Simulation summary

## VRh2Al3 (space group P4/mmm)
r2SCAN results
field gradient Vzz (V): 4.48 ×10²¹ V/m²
field gradient's asymmetry (V): 0.00
quadrupole coupling size (V): 5.63 MHz
highest NQR line (V): 1.21 MHz
field gradient Vzz (Rh): 0.25 ×10²¹ V/m²
field gradient's asymmetry (Rh): 0.00

## Hf2IrGa2 (space group P4/mnc)
r2SCAN results
quadrupole coupling size (Ga): 7.40 MHz
highest NQR line (Ga): 3.93 MHz

## CaCoTeO5 (space group C2/c)
r²SCAN+U results
volume: 13.1 Å³/atom

## CsICl6 (space group R-3m)
LDA results
elastic Debye temperature: 167.7 K

## Sr2Ni3P3 (space group Immm)
r2SCAN results
formation energy: -0.84 eV/atom

## CoPdPt (space group Cmcm)
r2SCAN results
reflectance (450 nm): 65 %
reflectance (550 nm): 67 %
reflectance (633 nm): 70 %
reflectance (650 nm): 70 %

## K3BiAs6Se12 (space group P-3)
r²SCAN+rVV10 and r²SCAN results
electron Frohlich coupling: 1.07
electron polaron binding: 19 meV
electron polaron mass: 0.44 m_e
hole Frohlich coupling: 1.99
hole polaron binding: 37 meV
hole polaron mass: 2.1 m_e

## RuPdP (space group P4/nmm)
MACE-MPA-0 (machine-learned potential) results
elastic constant C44: 19.64 GPa
Poisson's ratio (Hill average): 0.367

## GeSb2Se5 (space group P2_1/c), without spin polarization
r²SCAN+rVV10 results
density: 5.22 g/cm³
cohesive energy: 3.17 eV/atom

## Cs2PrSmSe4 (space group P2/m)
r²SCAN+rVV10 results
nearest neighbours (Sm–Se): 2.95 Å
nearest neighbours (Pr–Se): 2.99 Å
nearest neighbours (Cs–Se): 3.57 Å

## dialuminum tritelluride (space group Imm2)
mBJ results
computed smallest direct gap: 1.597 eV
experimental value: Al2Te3 (wurtzite, P63mc): optical gap 2.2 eV (300 K)

## Ta4ZnC3 (space group P63/mmc)
r2SCAN results
remark: metallic, and in good metals electrons carry most of the heat
bulk over shear modulus: 1.45
longitudinal sound speed: 5.89 km/s
transverse sound speed: 3.53 km/s
mean sound speed: 3.90 km/s
Debye temperature: 498 K
minimum lattice thermal conductivity: 1.3 W/(m K)

## Mg3NbCo8 (space group P3m1)
r2SCAN results
field gradient Vzz (Nb): -1.66 ×10²¹ V/m²
field gradient's asymmetry (Nb): 0.00
quadrupole coupling size (Nb): 12.8 MHz
highest NQR line (Nb): 2.14 MHz

## Ag2Ga2Se3S (space group C2), V_Ga
r²SCAN with HSE06 band edges results
transition level above valence band (-1/-3): 1.08 eV
transition level below conduction band (-1/-3): 0.56 eV

## Pt(100)/BiOI(001) interface
r²SCAN+rVV10 results
remark: this method failed a lab check: work of separation
work of separation: 0.944 J/m²

## Ti5P3 (space group P6_3/mcm)
r2SCAN results
percent change of axes for 1 percent of volume (a): 0.32
percent change of axes for 1 percent of volume (c): 0.36